We ran HSE06 + SOC on BaSrGaGeN (P21/m) and found that its undoped Seebeck coefficient (best conducting, 300 K) is 507 μV/K, its undoped Seebeck coefficient (best conducting, 600 K) is 308 μV/K, its undoped Seebeck coefficient (best conducting, 900 K) is 234 μV/K, its undoped Seebeck coefficient (second, 300 K) is -471 μV/K, its undoped Seebeck coefficient (second, 600 K) is -312 μV/K and its undoped Seebeck coefficient (second, 900 K) is -262 μV/K.

We ran DFT-r2SCAN on Ag1 Cu3 (I4/mmm, no. 139) (in the unit cell of Pd<sub>3</sub>Ag) and found that its mean distance to the nearest neighbour is 2.771 Å and its mean distance from the Cu site to its 12 nearest neighbours is 2.796 Å.

We ran DFT-r2SCAN on Al4 La1 (I4/mmm, no. 139) and found that its colour CIELAB (L*) is 81, its colour CIELAB (a*) is 3, its colour CIELAB (b*) is -4 and its colour CIELAB (C*) is 5.

When Na2 S4 Sr1 Zn2 (C2/m, no. 12) is calculated with DFT-HSE06, the computed band gap is 3.31 eV.

When C1 N2 O2 Pr2 (P-3m1, no. 164) is calculated with DFT-r2SCAN, the vibrational free energy (50 K) is 80 meV/atom, the vibrational free energy (100 K) is 79 meV/atom, the vibrational free energy (200 K) is 68 meV/atom, the vibrational free energy (298 K) is 51 meV/atom, the vibrational free energy (600 K) is -39 meV/atom and the vibrational free energy (1000 K) is -210 meV/atom.

When Al1 Br1 Cl3 Cu1 (P1, no. 1) is calculated with r2SCAN+rVV10, the distance to the next valence band is 0.01 eV.

When Al1 O8 Rb1 Se2 (P-3, no. 147) is calculated with DFT-r2SCAN, the energy above hull is 0.0 meV/atom, the cohesive energy is 4.18 eV/atom and the density is 3.70 g/cm³.

We ran r2SCAN with HSE06 band edges on Al<sub>Ge</sub> in Ge2 N6 Sr5 (C2/c, no. 15) and found that its unpaired electrons (charge +2) is 1, its unpaired electrons (charge +1) is 0.00, its unpaired electrons (charge 0) is 1 and its unpaired electrons (charge -1) is 0.00.

We ran DFT-r2SCAN on Au1 C2 Sc4 Zn1 (P-6m2, no. 187) and found that its mean Bader basin volume (Sc) is 10.8 Å³, its mean Bader basin volume (Au) is 28.3 Å³, its mean Bader basin volume (Zn) is 28.3 Å³ and its mean Bader basin volume (C) is 17.9 Å³.

When B1 Cs1 O2 (R-3c, no. 167) is calculated with DFT-r2SCAN, the bulk over shear modulus is 3.29, the longitudinal sound speed is 3.13 km/s, the transverse sound speed is 1.46 km/s, the mean sound speed is 1.64 km/s, the Debye temperature is 184 K and the minimum lattice thermal conductivity is 0.47 W/(m K).

When PbCd3S4 (Pm) (+0.75% biaxial strain in the (001) plane) is calculated with DFT-PBEsol, the computed smallest direct gap is 1.586 eV.

We ran HSE06 + SOC on Ag2 S2 Sn1 Te1 (Cmc2<sub>1</sub>, no. 36) and found that its undoped Seebeck coefficient (a, 600 K) is -713 μV/K, its undoped Seebeck coefficient (a, 900 K) is -476 μV/K, its undoped Seebeck coefficient (b, 600 K) is -510 μV/K, its undoped Seebeck coefficient (b, 900 K) is -352 μV/K, its undoped Seebeck coefficient (c, 600 K) is -610 μV/K and its undoped Seebeck coefficient (c, 900 K) is -384 μV/K.